Computed values

[MACE-MPA-0 (machine-learned potential)] RbVBr3 in P63/mmc (remark: not the ground state): cell volume = 327.9 Å³, number of atoms in the cell = 10
[MACE-MPA-0 (machine-learned potential)] Ir4CuAl3 in P4/mmm: unit cell volume = 108.1 Å³, number of atoms in the cell = 8
[GGA-PBEsol] SrCaZn2Cl8 in I-4: conventional cell volume (24 atoms) = 567.2 Å³
[r²SCAN] GdFeO3 in Pnma: unit-cell volume (20 atoms) = 229.4 Å³, volume per atom = 11.47 Å³
[r²SCAN] monoclinic Mg2Si3O8 in C2/m, monoclinic: cell volume (26 atoms) = 234.5 Å³
[r²SCAN] monoclinic SnB2S4 in P21/c, monoclinic: unit cell volume = 525.8 Å³, number of atoms in the cell = 28
[rev-vdW-DF2] SnGeO2 in Aem2: volume of the conventional unit cell = 265.9 Å³, number of formula units Z = 4, volume per atom = 16.62 Å³
[LDA] L10 CoPt: unit cell volume (2 atoms) = 25.15 Å³